compound; symmetry; theory; magnetic anisotropy energy [meV per magnetic atom]
Ni-Rh-Ir compound NiRhIr₆; No. 123; r2SCAN + spin-orbit coupling; -0.40